Calculated properties

NiAs-type titanium monoantimonide [#194] was studied in r²SCAN, where its unit cell volume equals 88.28 Å³, its number of atoms in the cell equals 4 and its volume per atom equals 22.07 Å³.

Within r²SCAN, FeSi-type RuSi [P213] is found to have a cell volume V (Z = 4) of 104.4 Å³.

Within HSE12, MnScSb2 [#164] is found to have a cell volume V (Z = 1) of 97.71 Å³.

Within vdW-DF-cx, CdI2-type MgI2 [P-3m1] is found to have a unit cell volume of 102.4 Å³ and a number of atoms in the cell of 3.

Within r²SCAN, Li4Si [I4/m] is found to have a conventional cell volume (10 atoms) of 154.2 Å³ and a volume per atom of 15.42 Å³.

Ga3Al2P3As2 [#44] was studied in HSE06, where its volume of the conventional unit cell equals 428.3 Å³ and its number of formula units Z equals 2.

niobium (Nb) was studied in EAM (force field), where its conventional cell volume (2 atoms) equals 36.20 Å³ and its volume per atom equals 18.10 Å³.

potassium nickel trichloride (KNiCl3) [#221] was studied in r²SCAN (remark: not the ground state; doubtful), where its unit cell volume equals 105.3 Å³, its number of atoms in the cell equals 5 and its volume per atom equals 21.05 Å³.

Within r2SCAN+U, orthorhombic aluminum molybdate is found to have a unit cell volume of 1036 Å³ and a number of atoms in the cell of 68.

Within PET-OMAD-S (machine-learned potential), NaCl-type tin selenide is found to have a volume of the unit cell of 210.2 Å³ and a number of formula units Z of 4.

Within r²SCAN, Hf2N2O [C2/m] is found to have a unit cell volume of 355.5 Å³ and a number of formula units Z of 6.

PbAgBi [#36] was studied in MACE-MPA-0 (machine-learned potential), where its volume of the conventional unit cell equals 348.8 Å³ and its number of atoms in the cell equals 12.